First-principles data

BaBiO(AsO4) (space group P-1, no. 2) (at 300 kelvin) was studied in r²SCAN, where its lattice contribution to the thermal conductivity equals 2.4 W/(m K), its isotopically pure lattice thermal conductivity equals 2.4 W/(m K), its lattice thermal conductivity at a crystallite size of 100 nm equals 1.8 W/(m K), its lattice thermal diffusivity equals 1.3 mm²/s, its volumetric specific heat at constant volume equals 1.90 MJ/(m³ K) and its anharmonic phonon line width in % of frequency (heat-capacity-weighted average) equals 3.0. NiTa2O6 (space group P321) was studied in HSE06, where its calculated Eg (direct) equals 4.52 eV and its calculated fundamental gap including spin–orbit effects equals 4.27 eV.